Calculated properties

Compound	Symmetry	Functional	Result
Cr3Se4	C2/m	PBEsol	unit cell volume 260.2 Å³; number of atoms in the cell 14
Y2Pt3PdGa2	P3m1	r2SCAN	unit cell volume 149.2 Å³; number of formula units Z 1; volume per atom 18.65 Å³
L21 Ni2TiGa	-	PBE0	unit cell volume 198.4 Å³; number of formula units Z 4
In5GaAs6	C222	r2SCAN	unit cell volume (Z = 2) 659.0 Å³